With r2SCAN+rVV10, we obtain for Bi4In5Sn2 (space group P2/m, no. 10) a volume of the conventional unit cell (Z = 1) of 329.6 Å³. Calculations on CoCsO8Re2 (space group C2/m, no. 12) with r2SCAN+U yield a volume of the conventional unit cell of 458.9 Å³ and a number of atoms in the cell of 24. Calculations on RhScTe (space group F-43m, no. 216) with r2SCAN+rVV10 yield a conventional cell volume of 244.7 Å³ and a number of atoms in the cell of 12. Calculations on AgAlCoTi (space group P4mm, no. 99) with EAM (force field) (remark: doubtful: it relaxed to a cell whose proportions differ from the given one's by over 8%) yield a unit-cell volume (4 atoms) of 62.95 Å³ and a volume per atom of 15.74 Å³.